DFT results

In experiments on Au on Al2O3 (amorphous), the Schottky barrier for electrons is 4.1 eV (ALD film on (100) Si, not crystallized, internal photoemission). When Au(111) deposited on rhombohedral Al2O3(01-12) is calculated with r2SCAN+rVV10 with HSE06 band edges (remark: this method failed a lab check: a barrier's change between two metals on one substrate), the n-type Schottky barrier height is 4.44 eV and the p-type Schottky barrier height is 3.75 eV.